Calculated properties

| formula | symmetry | measured | functional | result |
|---|---|---|---|---|
| Sr12Ti8O27 | P-1, #2 | - | r²SCAN+U | m_e* along a 1.0 mₑ; electron effective mass at 10° from c* 1.9 mₑ |
| C26H29NO6 | P1 | - | r²SCAN+rVV10 | conduction-band effective mass 9° off the bc-plane normal 13 mₑ; effective electron mass along a direction 15° from [010] 16 mₑ; electron effective mass at 16° from c* 40 mₑ |
| NaCuMgF6 | P312, #149 | - | DFT-r2SCAN | m_e* in the ab plane 34 mₑ |
| C9H10Br2N2O3 | P-1, #2 | - | r²SCAN+rVV10 | effective electron mass along a direction 14° from [010] 6.7 mₑ; electron mass 26° off the [10−1] direction 18 mₑ; conduction-band effective mass 15° off the bc-plane normal 20 mₑ |
| NiSe2O5 | Pbcn, #60 | - | r²SCAN+U | c-axis electron effective mass 1.1 mₑ; m_e* along a 1.4 mₑ; electron effective mass along [010] 1.4 mₑ |
| RbCr(SO4)2 | P-3, #147 | - | r²SCAN+U | m_e* in the ab plane 41 mₑ |
| ScFe2Si2 | Pbcm, #57 | - | DFT-r2SCAN | c-axis electron effective mass 1.3 mₑ; m_e* along a 4.5 mₑ; electron effective mass along [010] 6.3 mₑ |
| C18H14N8 | P-1, #2 | - | r²SCAN+rVV10 | electron effective mass at 5° from the a axis 1.8 mₑ; effective electron mass along a direction 5° from [010] 13 mₑ |
| CaCuCrSe3 | P2_1/m, #11 | - | DFT-r2SCAN | electron effective mass along [010] 0.75 mₑ; m_e* along a 1.1 mₑ |
| InPS4 | P-42c | - | r²SCAN+rVV10 | m_e* in the ab plane 1.1 mₑ; c-axis electron effective mass 0.70 mₑ |
| K2Mo(BO3)2 | P-1 | - | r²SCAN+U | electron effective mass at 2° from the a axis 1.4 mₑ; m_e* at 14° from the (010) plane normal 8.5 mₑ |
| Cs3InBr6 | P4_2/m, #84 | - | r²SCAN+rVV10 | m_e* in the ab plane 0.73 mₑ; c-axis electron effective mass 0.53 mₑ |
| Rb2Te2 | Pbam, #55 | - | r²SCAN+rVV10 | m_e* along a 0.82 mₑ; electron effective mass along [010] 1.1 mₑ; c-axis electron effective mass 2.3 mₑ |
| AgCdTeBr | R3m | - | r²SCAN+rVV10 | m_e* in the ab plane 0.16 mₑ; c-axis electron effective mass 0.17 mₑ |
| Cs2Pm2PuS6 | C2/m | - | r²SCAN+rVV10 | m_e* along a 25 mₑ |
| Y2NBrCl2 | C2/m, #12 | - | r²SCAN+rVV10 | electron effective mass along [010] 0.94 mₑ; electron effective mass at 8° from the a axis 2.5 mₑ; electron effective mass at 8° from c* 16 mₑ |
| YNbO2(TeO3)2 | Cmce, #64 | - | DFT-r2SCAN | m_e* along a 1.7 mₑ; electron effective mass along [010] 15 mₑ |
| NaFeI4 | I-4, #82 | - | r²SCAN+U+rVV10 | m_e* in the ab plane 26 mₑ |
| Fr3La(PO4)2 | P-3m1, #164 | - | DFT-r2SCAN | m_e* in the ab plane 0.45 mₑ; c-axis electron effective mass 0.44 mₑ |
| SiO2 | Imma, #74 | SiO2 (amorphous): electron mass = 0.5 m_e (film, tunnelling effective mass, thermally grown thin oxide, Fowler-Nordheim tunnelling) | DFT-r2SCAN | m_e* along a 0.61 mₑ; electron effective mass along [010] 0.65 mₑ; c-axis electron effective mass 0.65 mₑ |
| Na3CrH7 | Cm | - | DFT-r2SCAN | electron effective mass at 18° from the a axis 0.96 mₑ; electron effective mass at 18° from c* 1.1 mₑ |
| NaLi2TiCl6 | P1, #1 | - | r²SCAN+U | electron mass 7° off the [110] direction 9.3 mₑ; electron mass 15° off the [1−10] direction 15 mₑ; electron effective mass at 16° from c* 34 mₑ |
| C7H8ClNO3S | Cc | - | r²SCAN+rVV10 | electron effective mass at 17° from c* 2.4 mₑ; electron effective mass at 17° from the a axis 3.5 mₑ; electron effective mass along [010] 44 mₑ |
| Chevrel-phase ThMo6S8 | - | - | DFT-r2SCAN | m_e* in the ab plane 1.8 mₑ; c-axis electron effective mass 0.90 mₑ |
| CsNa2AgCl4 | Cmcm, #63 | - | r²SCAN+rVV10 | m_e* along a 0.42 mₑ; electron effective mass along [010] 0.47 mₑ; c-axis electron effective mass 0.50 mₑ |
| AgInGeSe4 | I-4, #82 | - | r²SCAN+rVV10 | m_e* in the ab plane 0.17 mₑ; c-axis electron effective mass 0.30 mₑ |
| RbRhIO6 | P312, #149 | - | DFT-r2SCAN | m_e* in the ab plane 4.2 mₑ |
| Li2MnS3 | C2/m, #12 | - | DFT-r2SCAN | electron mass 12° off the [101] direction 1.0 mₑ; electron effective mass along [010] 1.3 mₑ; electron mass 10° off the [10−1] direction 2.2 mₑ |
| La2SeS2 | Immm, #71 | - | r²SCAN+rVV10 | m_e* along a 0.45 mₑ; c-axis electron effective mass 0.86 mₑ; electron effective mass along [010] 2.2 mₑ |
| C12H14CaN2O8 | C2/m, #12 | - | r²SCAN+rVV10 | m_e* along a 5.1 mₑ |
| C16H13BrFN3O2S | P-1, #2 | - | r²SCAN+rVV10 | electron mass 8° off the [101] direction 2.1 mₑ; electron effective mass at 22° from the a axis 8.8 mₑ; m_e* at 2° from the (010) plane normal 41 mₑ |
| Na2ZrBr6 | R-3, #148 | - | r²SCAN+rVV10 | m_e* in the ab plane 3.4 mₑ; c-axis electron effective mass 20 mₑ |